Simulation summary

r²SCAN+rVV10 run on LaInTe2 [R3m] finished: E above hull = 148 meV atom⁻¹, cohesive energy = 4.15 eV atom⁻¹, density ρ = 5.68 g/cc, ΔH_f (incl. SOC) = -1.173 eV atom⁻¹